{"compound": "Cu₂HgGeS₂Te₂", "space_group": "Fmm2, orthorhombic", "system": "biaxial ε_∥ = -1.6%, (010) plane", "method": "r2SCAN+SOC", "cell volume per atom [Å3/atom]": 23.6}
{"compound": "HgCd₂O₃", "space_group": "R-3m, rhombohedral", "system": "O-site Cl, at (0, 0, 0.5) on the 3b Wyckoff position", "method": "HSE06", "remark": "further charges may be stable", "trap level E_t − E_v (+1/0) [eV]": 1.30, "trap depth E_c − E_t (+1/0) [eV]": 0.02}
{"compound": "Eu₅Bi₃", "space_group": "P6₃/mcm, hexagonal", "method": "r2SCAN+rVV10", "fractional change in magnetic moment per fractional change in volume": -0.01, "hydrostatic bulk modulus [GPa]": 33.9}
{"compound": "FeTiTe", "space_group": "F-43m", "system": "at 600 K", "method": "r2SCAN", "phonon frequency below which 50% of the heat is carried [1/cm]": 93, "phonon frequency below which 90% of the heat is carried [1/cm]": 231}
{"compound": "V₁₁Rh", "space_group": "Immm, orthorhombic", "method": "r2SCAN", "Im ε_inter at ħω = 3 eV": 23, "Im ε_inter at ħω = 5 eV": 8.5}
{"compound": "Hf₂GeSi₃", "space_group": "Amm2, orthorhombic", "system": "(102) face", "method": "r2SCAN", "surface energy σ [J/m^2]": 1.28}
{"compound": "La2IrPd3Si4", "space_group": "P-4m2", "method": "r2SCAN", "reflectance (λ = 450 nm) [%]": 46, "reflectance (λ = 550 nm) [%]": 46, "reflectance (λ = 633 nm) [%]": 51, "reflectance (λ = 650 nm) [%]": 51}
{"compound": "RuCu₂O₅", "space_group": "I4mm, tetragonal", "system": "biaxial ε_∥ = -2.4%, (001) plane", "method": "PBEsol+DMFT", "calculated E_gap [eV]": 1.04}
{"compound": "non-crystalline Si₃N₄", "system": "Si-site Ge, site-averaged", "method": "HSE06", "remark": "this method missed its lab check in oxides; a learned potential made the glass; only 3 of 6 sites gave a value", "+1 → 0 charge transition level above the valence band top, atoms fixed in the relaxed structure of charge state +1 [eV]": 1.18, "E_CBM − ε_vert(+1→0) [eV]": 2.98}
{"compound": "Mg₂SeS", "space_group": "P4/mmm, tetragonal", "method": "HSE06", "calculated E_gap [eV]": 3.08}
{"compound": "SrTi₄(AsO₄)₆", "space_group": "R-3, rhombohedral", "method": "r2SCAN", "centroid of the Sr-projected phonon DOS [1/cm]": 107, "centroid of the Ti-projected phonon DOS [1/cm]": 320, "centroid of the As-projected phonon DOS [1/cm]": 332, "centroid of the O-projected phonon DOS [1/cm]": 459}
{"compound": "MgSb₂Te₄", "space_group": "R-3m, rhombohedral", "system": "holes", "method": "HSE06 + SOC", "thermopower at 300 K for a doping level of 1e+18 cm⁻³ [μV K⁻¹]": 349, "thermopower at 300 K for a doping level of 1e+19 cm⁻³ [μV K⁻¹]": 176, "thermopower at 300 K for a doping level of 1e+20 cm⁻³ [μV K⁻¹]": 74, "thermopower at 300 K for a doping level of 1e+21 cm⁻³ [μV K⁻¹]": 58}
{"compound": "V₂Ta₄C₃N₃", "space_group": "P3m1, trigonal", "system": "using the V₂W₄C₃N₃ cell parameters", "method": "PBEsol", "electronic density of states near the Fermi level (within about 0.4 eV) [states/eV per atom]": 0.542, "G_VRH [GPa]": 219.0, "Young's modulus (Voigt–Reuss–Hill average) [GPa]": 556.2, "elastic modulus C11 [GPa]": 688.0, "elastic modulus C12 [GPa]": 280.4, "elastic modulus C13 [GPa]": 195.0}
{"compound": "MgTa₂Pd₉", "space_group": "I4/mmm, tetragonal", "method": "r2SCAN", "worst-axis resistivity scaling figure of merit ρ_0 × λ [×10⁻¹⁶ Ω m²]": 39.5}
{"compound": "9R-barium metasilicate", "system": "self-trapped electron", "method": "r2SCAN", "polaron stabilization energy [eV]": 1.12, "level position below the CBM [eV]": 3.51, "lattice distortion energy [eV]": 2.39, "activation energy for hopping [eV]": 0.74}
{"compound": "K2CuNbS4", "space_group": "Fddd", "system": "on the r2SCAN+rVV10 structure", "method": "PBE0", "calculated smallest direct gap [eV]": 3.93}
{"compound": "CaZnCoF6", "space_group": "P-31c", "method": "r2SCAN+U", "√⟨u²⟩ per Cartesian component for Ca at 0 K [angstrom]": 0.048, "√⟨u²⟩ per Cartesian component for Zn at 0 K [angstrom]": 0.044, "√⟨u²⟩ per Cartesian component for Co at 0 K [angstrom]": 0.044, "√⟨u²⟩ per Cartesian component for F at 0 K [angstrom]": 0.065}
{"compound": "Ba₄GeTeI₂", "space_group": "P2/m, monoclinic", "method": "PBEsol", "K_0 [GPa]": 22}
{"compound": "BaAg₂F₈", "space_group": "I422, tetragonal", "method": "r2SCAN", "E_form [eV per atom]": -2.05}
{"compound": "Mg₄ZrTa₃N₈", "space_group": "R-3m, rhombohedral", "method": "r2SCAN", "N(E_F) including spin-orbit coupling [per eV per atom]": 0.23, "cohesive energy including spin-orbit coupling [eV per atom]": 5.92}
{"compound": "Bi(0001) deposited on Ta₂O₅(100)", "method": "r2SCAN+rVV10", "remark": "this method failed a lab check: a work of adhesion's change between two substrates", "W_sep [J/m^2]": 0.33, "work of adhesion (lesser of the work of separation and twice the metal surface energy) [J/m^2]": 0.33, "contact angle θ [deg]": 86}
{"compound": "SrAl₂C₂", "space_group": "P-3m1, trigonal", "system": "biaxial ε_∥ = +0.8%, (0001) plane", "method": "LDA", "cell volume per atom [Å3/atom]": 13.8}
{"compound": "Sc₂CrRu₅B₂", "space_group": "P4/mbm, tetragonal", "method": "r2SCAN", "Im ε_inter at ħω = 0.5 eV": 44, "Im ε_inter at ħω = 0.75 eV": 45, "Im ε_inter at ħω = 1 eV": 40, "Im ε_inter at ħω = 1.25 eV": 33, "Im ε_inter at ħω = 1.5 eV": 40, "Im ε_inter at ħω = 2 eV": 33}
{"compound": "Eu₄Mg₃H₁₄", "space_group": "P-62m, hexagonal", "method": "r2SCAN", "K_0 [GPa]": 46}